1. radium neodymium bismuth oxide (Ra₂NdBiO₆) (#166): DFT-r2SCAN mass loss as O₂ in the first decomposition step 1.8 %
2. Bi2SiO5 (Cmc21): DFT-r2SCAN mass loss as O₂ in the first decomposition step 3.0 %
3. rubidium chromium oxide (Rb₂CrO₄) (#12): DFT-r2SCAN mass loss as O₂ in the first decomposition step 4.9 %